First-principles data

Compound & Space group & System & Method & Remark & Result \\
\hline
barium tin vanadium oxide BaSnV2O8 & P-3m1 & - & DFT (PBEsol) & - & lowest zone-center optical phonon frequency (negative if imaginary) -41.00 cm^-1; relative permittivity εr (electronic contribution, averaged over directions) 3.625; long-wavelength refractive index n∞ averaged over polarisation directions 1.904; optical anisotropy Δn (ne − no) -0.062 \\
Sc2SbS & P-6m2 & - & DFT (PBEsol) & - & lowest zone-center optical phonon frequency (negative if imaginary) 162.4 cm^-1; phonon-limited basal-plane resistivity at 300 K 29.13 μΩ-cm; c-axis electron-phonon resistivity at 300 K 50.94 μΩ-cm; electron-phonon coupling strength λ 0.289; electron mean free path at 300 K 5.793 nm \\
Ag2Cu2TiSe4 & I-42m & on the lattice of Ag2Cu2TiS4 & DFT (PBEsol) & - & lowest zone-center optical phonon frequency (negative if imaginary) 16.36 cm^-1 \\
Zn2PCl2 & C2/m & - & DFT (PBEsol) & - & lowest zone-center optical phonon frequency (negative if imaginary) -64.12 cm^-1; relative permittivity εr (electronic contribution, averaged over directions) 5.633; long-wavelength refractive index n∞ averaged over polarisation directions 2.373 \\
AlB2N2P & I-4m2 & at 20 GPa & DFT (r2SCAN) & - & lowest zone-center optical phonon frequency (negative if imaginary) 292.3 cm^-1; orientation-averaged phonon thermal conductivity at 300 K 159.3 W/(m·K); basal-plane (⊥ c) lattice thermal conductivity at T = 300 K 175.3 W/(m·K); lattice thermal conductivity (κxx + κyy + κzz)/3 at 300 K with one isotope per element 166.2 W/(m·K) \\
C3H6N2S & P2_1/c & - & HSE06+D3(BJ) & doubtful: the cells may differ in a second way, such as a distortion that only some of them made, so their differences needn't come from the stated change & lowest zone-center optical phonon frequency (negative if imaginary) -51.90 cm^-1 \\
Mg4RhPd & P4/mmm & - & DFT (r2SCAN) & - & lowest zone-center optical phonon frequency (negative if imaginary) 63.99 cm^-1 \\
barium nickel oxide BaNiO2 & Cmcm & shear strain of +2.4% between the [001] and [010] directions & DFT (PBEsol) & - & lowest zone-center optical phonon frequency (negative if imaginary) 22.96 cm^-1 \\
titanium germanide TiGe2 & I4/mmm & - & DFT (r2SCAN) & - & lowest zone-center optical phonon frequency (negative if imaginary) 125.1 cm^-1 \\
Y2PdAg intermetallic & Fm-3m & - & MACE-MPA-0 (machine-learned potential) & - & lowest zone-center optical phonon frequency (negative if imaginary) 40.45 cm^-1 \\
hafnium titanium bismuth phosphide Hf3TiBi2P2 & P3m1 & - & PET-OMAD-S (machine-learned potential) & - & lowest zone-center optical phonon frequency (negative if imaginary) 67.67 cm^-1 \\
indium aluminum phosphide InAl5P6 & C222 & - & GFN1-xTB (tight binding) & - & lowest zone-center optical phonon frequency (negative if imaginary) 77.92 cm^-1 \\
2H-TaS2 & P63/mmc & +1.5% uniaxial strain along [1-100] & r2SCAN+D3(BJ) & - & lowest zone-center optical phonon frequency (negative if imaginary) 25.25 cm^-1 \\
RhGa2In intermetallic & I-4m2 & - & DFT (PBEsol) & - & lowest zone-center optical phonon frequency (negative if imaginary) 47.50 cm^-1 \\
Cu2CdSiSe4 & I-42m & - & PET-OMat-S+D3(BJ) (machine-learned potential) & - & lowest zone-center optical phonon frequency (negative if imaginary) 33.95 cm^-1; orientation-averaged phonon thermal conductivity at 300 K 2.264 W/(m·K); basal-plane (⊥ c) lattice thermal conductivity at T = 300 K 2.432 W/(m·K); lattice thermal conductivity parallel to c (300 K) 1.929 W/(m·K); lattice thermal conductivity (κxx + κyy + κzz)/3 at 300 K with one isotope per element 2.280 W/(m·K) \\
potassium scandium hydride K2ScH5 & P4/mmm & fixed K2AlH5 cell & DFT (r2SCAN) & - & lowest zone-center optical phonon frequency (negative if imaginary) -360.9 cm^-1; relative permittivity εr (electronic contribution, averaged over directions) 2.987; long-wavelength refractive index n∞ averaged over polarisation directions 1.728; optical anisotropy Δn (ne − no) 0.125 \\
Ga3Al2AsSb4 & Imm2 & uniaxial strain ε = +0.75% along [010] & DFT (r2SCAN) & - & lowest zone-center optical phonon frequency (negative if imaginary) 49.01 cm^-1 \\
L12 Ni3Co & Pm-3m & - & DFT-LDA & - & lowest zone-center optical phonon frequency (negative if imaginary) 219.4 cm^-1 \\
magnesium mercury sulfide MgHgS2 & Pmc2_1 & - & DFT (PBEsol) & - & lowest zone-center optical phonon frequency (negative if imaginary) 24.72 cm^-1 \\
calcium nickel oxide CaNi4O8 & R-3m & (0001) biaxial strain, ε = +1.5% & DFT (r2SCAN) & - & lowest zone-center optical phonon frequency (negative if imaginary) 145.6 cm^-1 \\
chromium boride CrB4 & Immm & (001) plane strained biaxially by +1.6%, remaining dimensions unchanged & hybrid DFT (HSE06) & - & lowest zone-center optical phonon frequency (negative if imaginary) 337.9 cm^-1 \\
ZnIn4As4S & R3m & - & DFT (PBEsol) & - & lowest zone-center optical phonon frequency (negative if imaginary) 30.68 cm^-1 \\
ZnInGaSe2STe & P1 & - & DFT (r2SCAN) & - & lowest zone-center optical phonon frequency (negative if imaginary) 65.69 cm^-1 \\
In3GaP3As & Amm2 & (001) biaxial strain, ε = +1% & SevenNet-0 (machine-learned potential) & - & lowest zone-center optical phonon frequency (negative if imaginary) 60.02 cm^-1 \\
TaPt8 intermetallic & I4/mmm & +1.6% [100] uniaxial strain, lateral dimensions fixed & EAM (force field) & - & lowest zone-center optical phonon frequency (negative if imaginary) 66.54 cm^-1 \\
AlAsS3Se & P1 & - & DFT (PBEsol) & - & lowest zone-center optical phonon frequency (negative if imaginary) 63.85 cm^-1; relative permittivity εr (electronic contribution, averaged over directions) 6.643; long-wavelength refractive index n∞ averaged over polarisation directions 2.577 \\
hafnium zirconium oxide Hf3ZrO8 & C2/m & - & hybrid DFT (HSE06) & - & lowest zone-center optical phonon frequency (negative if imaginary) 87.45 cm^-1 \\
C7H7Cl2CuN7 & P-1 & at 3 GPa & r2SCAN+D3(BJ) & - & lowest zone-center optical phonon frequency (negative if imaginary) 46.93 cm^-1 \\
Li2HgSiTe4 & I-42m & - & DFT (PBEsol) & - & lowest zone-center optical phonon frequency (negative if imaginary) 30.49 cm^-1 \\
LaLuNb2O8 & Cm & - & DFT (r2SCAN) & - & lowest zone-center optical phonon frequency (negative if imaginary) 53.99 cm^-1; relative permittivity εr (electronic contribution, averaged over directions) 4.838; long-wavelength refractive index n∞ averaged over polarisation directions 2.200 \\
cadmium zirconium nitride Cd2ZrN2 & P-3m1 & - & DFT (r2SCAN) & - & lowest zone-center optical phonon frequency (negative if imaginary) 55.89 cm^-1 \\
titanium tin oxide TiSnO4 & I4_1md & - & r2SCAN+D3(BJ)-ATM & - & lowest zone-center optical phonon frequency (negative if imaginary) 84.83 cm^-1; relative permittivity εr (electronic contribution, averaged over directions) 5.351; long-wavelength refractive index n∞ averaged over polarisation directions 2.313; optical anisotropy Δn (ne − no) 0.149 \\